α-LiAlO2, ion: O, by: vacancy, directions: 1 by a learned potential (on structures that it relaxed and DFT didn't) → ML-potential V_O hopping barrier E_mig for the easiest percolating pathway 1.65 eV